[r2SCAN meta-GGA] MgO6PdTe (P-31c): cell volume V = 202.0 Å³, number of formula units Z = 2
[DFT (PBE)] B2C4Co19Lu5 (P6/mmm): cell volume V (30 atoms) = 346.2 Å³
[r2SCAN meta-GGA] Ir3V2W (P4/mmm): cell volume V (6 atoms) = 84.42 Å³
[DFT (PBEsol)] ScGa3Al2N6 (P3m1): cell volume V = 138.3 Å³, number of formula units Z = 1
[MACE-MPA-0 (machine-learned potential)] CrMo3 (Immm): cell volume V = 118.6 Å³, number of atoms in the cell = 8, volume per atom = 14.82 Å³
[SCAN] In4CN2O (I-42m): cell volume V (16 atoms) = 255.6 Å³
[DFT (PBE)] ordered Ga0.5Al0.5NO4 (C2): cell volume V (24 atoms) = 265.6 Å³, volume per atom = 11.07 Å³
[SevenNet-l3i5 (machine-learned potential)] InSbO4 (C2/m): cell volume V (Z = 4) = 353.7 Å³
[r2SCAN meta-GGA] Hf2O12Y4Zr (P1): cell volume V (Z = 1) = 249.5 Å³
[DFT (PBEsol)] N2ScY (I4_1/amd): cell volume V = 204.4 Å³, number of formula units Z = 4
[SevenNet-l3i5 (machine-learned potential)] TiMo2 (Fd-3m): cell volume V (24 atoms) = 407.7 Å³
[r2SCAN meta-GGA] Ba2SO (Pnnm): cell volume V = 218.9 Å³, number of formula units Z = 2